Simulation summary

According to PET-OMAD-S (machine-learned potential), In2Sn [Fm-3m] has a unit cell volume (12 atoms) of 359.0 Å³. At the PBEsol level, orthorhombic Ti5FeGe2 [Cmcm, No. 63] shows a unit cell volume of 485.1 Å³ and a number of formula units Z of 4. At the HSE06 level, hexagonal HfNiP [P63/mmc, No. 194] shows a unit cell volume (6 atoms) of 85.86 Å³. At the SevenNet-l3i5 (machine-learned potential) level, orthorhombic Zr2TiCo3Cu6 [Cmmm, No. 65] shows a unit cell volume (48 atoms) of 642.1 Å³ and a volume per atom of 13.38 Å³. At the r²SCAN+rVV10 level, orthorhombic TbRhSb [Pnma, No. 62] shows a unit cell volume of 251.9 Å³ and a number of atoms in the cell of 12. According to r2SCAN, cubic Ni12Zn3Si [Im-3m, No. 229] has a unit cell volume of 347.5 Å³ and a number of atoms in the cell of 32. At the r²SCAN+rVV10 level, rhombohedral CsTlO2 [R-3m, No. 166] shows a unit cell volume (hexagonal axes, 12 atoms) of 215.9 Å³ and a volume per atom of 17.99 Å³. According to MACE-MPA-0 (machine-learned potential), tetragonal Ba2NbTiO6 [P4/mmm, No. 123] has a unit cell volume (10 atoms) of 137.9 Å³. At the revTPSS level, trigonal PbAg2S2 [P-3m1, No. 164] shows a unit cell volume (5 atoms) of 109.6 Å³. According to PBEsol, cubic antiperovskite Ca3GeO [Pm-3m, No. 221] has a unit cell volume of 102.6 Å³ and a number of atoms in the cell of 5. According to optB88-vdW, Y4PN3 [Pm-3m] has a unit cell volume (8 atoms) of 135.4 Å³. According to optB88-vdW, tetragonal TaAg [P4/nmm, No. 129] has a unit cell volume (Z = 2) of 72.23 Å³.